HSE06 gives V2MnRu2Ir (I4/mmm, #139) (remark: not the ground state) a magnetic moment of 6.06 μB per formula unit.